DFT results

We ran r2SCAN with HSE06 band edges on Er on Tb's site in Tb3ONSe2 in C2/m (site 4i at 0.39 0 0.06, in the growth that favours it most) and found that its formation energy ΔEf with the Fermi level at the center of the bandgap is 0.12 eV.
When Va(Sr) in LaSbSrTe in #160 (growth conditions giving the lowest defect formation energy) is calculated with r2SCAN+rVV10 with HSE06 band edges, the formation energy ΔEf with the Fermi level at the center of the bandgap is 2.28 eV.
We ran r2SCAN with HSE06 band edges on Al(Mg) in BaMgO7Si2Sr in #4 (growth conditions giving the lowest defect formation energy) and found that its formation energy ΔEf with the Fermi level at the center of the bandgap is -1.07 eV.
When Se(S) in arsenopyrite-type FeSSb (growth conditions giving the lowest defect formation energy) is calculated with r2SCAN with HSE06 band edges, the formation energy ΔEf with the Fermi level at the center of the bandgap is 0.15 eV.
When Na(Er) in ErNaO2 in #15 (Wyckoff position 4e (0, 0.31, 0.25), at the chemical potential limit most favorable to the defect) is calculated with r2SCAN with HSE06 band edges (remark: further charges may be stable), the formation energy ΔEf with the Fermi level at the center of the bandgap is -1.51 eV.
We ran r2SCAN with HSE06 band edges on H(i) in tetragonal BaO2 in #139 (in equilibrium with the host's decomposition products) and found that its formation energy ΔEf with the Fermi level at the center of the bandgap is 0.78 eV.
We ran r2SCAN+rVV10 with HSE06 band edges on a Nd atom occupying a Sn lattice site in O₃SnTi in P2₁/m (optimal growth conditions for forming the defect) (remark: further charges may be stable) and found that its formation energy ΔEf with the Fermi level at the center of the bandgap is 0.99 eV.
We ran r2SCAN with HSE06 band edges on Va(Ag) in AgCdCuSe4Si in #82 (growth conditions giving the lowest defect formation energy) and found that its formation energy ΔEf with the Fermi level at the center of the bandgap is 0.27 eV.
We ran r2SCAN with HSE06 band edges on Sr(Rb) in H2O3PRb in #14 (defect on 4e at 0.05, 0.02, 0.23, at the chemical potentials of the phases the host would decompose to) and found that its formation energy ΔEf with the Fermi level at the center of the bandgap is 0.91 eV.
When La(Hg) in CdHgSSe in #160 (growth conditions giving the lowest defect formation energy) is calculated with r2SCAN+rVV10 with HSE06 band edges, the formation energy ΔEf with the Fermi level at the center of the bandgap is 1.28 eV.
We ran r2SCAN+rVV10 with HSE06 band edges on F(S) in S3Zr in #63 (growth environment most conducive to this defect, lattice site 4c (0, 0.72, 0.25)) and found that its formation energy ΔEf with the Fermi level at the center of the bandgap is 1.12 eV.
When Mg on Y's site in YPSe3S in P-1 (in the growth that favours it most) is calculated with r2SCAN+rVV10 with HSE06 band edges (remark: further charges may be stable), the formation energy ΔEf with the Fermi level at the center of the bandgap is 0.92 eV.
When Ga(Ta) in GaO6Sr2Ta in #87 (growth conditions giving the lowest defect formation energy) is calculated with r2SCAN with HSE06 band edges, the formation energy ΔEf with the Fermi level at the center of the bandgap is -0.81 eV.
When Va(Dy) in Dy2OS2 in #62 (growth environment most conducive to this defect, lattice site 4c (0.16, 0.25, 0.76)) is calculated with r2SCAN with HSE06 band edges (remark: further charges may be stable), the formation energy ΔEf with the Fermi level at the center of the bandgap is 2.14 eV.
When Ge(As) in sinnerite (As4Cu6S9) (Wyckoff site 1a, (x, y, z) = (0.26, 0.75, 1.0), atomic chemical potentials minimizing the defect formation energy) is calculated with r2SCAN with HSE06 band edges, the formation energy ΔEf with the Fermi level at the center of the bandgap is 0.22 eV.
When Ni(Zn) in AlNOZn in #26 (in equilibrium with the host's decomposition products) is calculated with r2SCAN with HSE06 band edges (remark: further charges may be stable), the formation energy ΔEf with the Fermi level at the center of the bandgap is 2.66 eV.
We ran r2SCAN with HSE06 band edges on Li(Hg) in CdHgMg2S4 in #121 (growth conditions giving the lowest defect formation energy) and found that its formation energy ΔEf with the Fermi level at the center of the bandgap is 0.39 eV.
We ran r2SCAN with HSE06 band edges on O(i) in O2Pr2Te in #139 (growth conditions giving the lowest defect formation energy) (remark: further charges may be stable) and found that its formation energy ΔEf with the Fermi level at the center of the bandgap is 0.97 eV.
We ran r2SCAN+rVV10 with HSE06 band edges on F(Se) in AlAsCdSe in #160 (growth conditions giving the lowest defect formation energy) and found that its formation energy ΔEf with the Fermi level at the center of the bandgap is 1.39 eV.
We ran r2SCAN with HSE06 band edges on Cl on O's site in Ca2Al2O5 in Fmmm (site 16n at 0.22 0 0.11, in the growth that favours it most) (remark: further charges may be stable) and found that its formation energy ΔEf with the Fermi level at the center of the bandgap is 2.23 eV.
We ran r2SCAN with HSE06 band edges on Va(As) in As2O6Pb in #162 (growth conditions giving the lowest defect formation energy) and found that its formation energy ΔEf with the Fermi level at the center of the bandgap is 5.05 eV.
When Bi(i) in BiITe in #11 (in equilibrium with the host's decomposition products) is calculated with r2SCAN+rVV10 with HSE06 band edges (remark: further charges may be stable; From another starting structure this defect rearranged the whole cell, so a lower form exists, its energies are upper limits, and its levels may be wrong), the formation energy ΔEf with the Fermi level at the center of the bandgap is 1.21 eV.
We ran r2SCAN+rVV10 with HSE06 band edges on S(Se) in ordered BaSe0.5S0.5 in #166 (growth conditions giving the lowest defect formation energy) (remark: Its formation energy is below zero at every Fermi level, so either the crystal takes up this defect in bulk, or a competing phase that would limit it isn't listed) and found that its formation energy ΔEf with the Fermi level at the center of the bandgap is -0.16 eV.
When Mg(Na) in GaK6Na3Sb4 in #194 (growth conditions giving the lowest defect formation energy) is calculated with r2SCAN+rVV10 with HSE06 band edges (remark: further charges may be stable), the formation energy ΔEf with the Fermi level at the center of the bandgap is 0.54 eV.
We ran r2SCAN with HSE06 band edges on Te(Sb) in half-Heusler CoHfSb (growth conditions giving the lowest defect formation energy) (remark: further charges may be stable) and found that its formation energy ΔEf with the Fermi level at the center of the bandgap is 0.03 eV.
When H(i) in Cu2MgS2Se2Si in #42 (growth conditions giving the lowest defect formation energy) is calculated with r2SCAN with HSE06 band edges, the formation energy ΔEf with the Fermi level at the center of the bandgap is 1.75 eV.
We ran r2SCAN with HSE06 band edges on Cr(Cu) in Cu3La3Sb4 in #220 (growth conditions giving the lowest defect formation energy) and found that its formation energy ΔEf with the Fermi level at the center of the bandgap is 0.92 eV.
When O on As's site in Ba3As14 in P21/c (site 4e at 0.39 0.56 0.82, in the growth that favours it most) is calculated with r2SCAN+rVV10 with HSE06 band edges, the formation energy ΔEf with the Fermi level at the center of the bandgap is 1.58 eV.
When O(i) in o'-O5P2 (growth conditions giving the lowest defect formation energy) is calculated with r2SCAN+rVV10 with HSE06 band edges, the formation energy ΔEf with the Fermi level at the center of the bandgap is 2.50 eV.
We ran r2SCAN+rVV10 with HSE06 band edges on Va(Cu) in CuSbSr in #194 (growth conditions giving the lowest defect formation energy) (remark: Its formation energy is below zero at every Fermi level, so either the crystal takes up this defect in bulk, or a competing phase that would limit it isn't listed) and found that its formation energy ΔEf with the Fermi level at the center of the bandgap is -0.30 eV.
When Sb(Sn) in Ag2SSe2Sn in #36 (growth conditions giving the lowest defect formation energy) is calculated with r2SCAN+rVV10 with HSE06 band edges (remark: further charges may be stable), the formation energy ΔEf with the Fermi level at the center of the bandgap is 0.48 eV.
We ran r2SCAN with HSE06 band edges on F on O's site in LiC2O2 in C2/m (site 4i at 0.19 0 0.13, in the growth that favours it most) and found that its formation energy ΔEf with the Fermi level at the center of the bandgap is 2.95 eV.